Simulation summary

| formula | space group | method | result |
|---|---|---|---|
| Zr₃NiO | Cmcm | r2SCAN | average Zr Bader charge 1.19 e; average Ni Bader charge -2.05 e; average O Bader charge -1.51 e |
| MnCoZn | P3m1 | r2SCAN | average Mn Bader charge 0.37 e; average Co Bader charge -0.30 e; average Zn Bader charge -0.07 e |
| TaIr | Pmma | r2SCAN | average Ta Bader charge 1.32 e; average Ir Bader charge -1.32 e |
| RuIrO₄ | I4₁md | r2SCAN | average Ru Bader charge 1.86 e; average Ir Bader charge 1.88 e; average O Bader charge -0.93 e |